DFT results

At the r2SCAN+U level, tetragonal chromium zirconium tantalum oxide CrZrTaO6 in P42nm shows an electric field gradient Vzz at Cr of 0.76 ×10²¹ V/m², a quadrupole asymmetry parameter for chromium of 0.56, a Cr quadrupolar coupling constant CQ (absolute value) of 2.75 MHz, a highest ν_NQR(Cr) of 1.45 MHz, an electric field gradient Vzz at Zr of 7.05 ×10²¹ V/m² and a quadrupole asymmetry parameter for zirconium of 0.30. At the r2SCAN+rVV10 with HSE06 band edges level, the Bi3Se4(0001)/silver gallium telluride (101) contact (remark: this method failed a lab check: a barrier's change between two metals on one substrate) shows a Schottky barrier Φn of 0.664 eV and a Schottky barrier Φp of 0.394 eV. At the HSE level, Fe replacing Si in ZrSiO glass (atomic ratio Zr:Si:O = 16.7:16.7:66.7) (remark: this method missed its lab check; a learned potential made the glass; only 3 of 6 sites gave a value) shows a σ[ε_vert(+1→0) − E_VBM] over sites of 0.97 eV. At the SevenNet-l3i5 (machine-learned potential) level, tetragonal silver manganese lead telluride Ag2MnPbTe4 in I-42m shows a Hill shear modulus of 7.18 GPa, a Hill-averaged Young's modulus of 20.04 GPa, a C11 of 37.33 GPa, a C12 of 27.56 GPa, a C13 of 29.69 GPa and a C33 of 42.38 GPa.